DFT results

r2SCAN meta-GGA gives BiCdS2Cl (Pnma) an effective mass of electrons of 0.42 mₑ.

r²SCAN+rVV10 predicts that Sr2La4Sb3N2 (I4/mmm) has a plasma frequency of 1.79 eV, a root mean square (RMS) electron velocity on the Fermi surface of 3.68 ×10⁵ m/s, a product of resistivity and mean free path of 60.3 ×10⁻¹⁶ Ω m², a lowest plasma frequency ω_p of 0.28 eV, a highest plasma frequency ω_p in any direction of 2.18 eV and a product of bulk resistivity and mean free path (ρ_0λ) along the optimal axis of 40.5 ×10⁻¹⁶ Ω m².